1. Al1 N3 Y2 (Immm, No. 71): PET-OMat-S (machine-learned potential) unit-cell volume (12 atoms) 154.4 Å³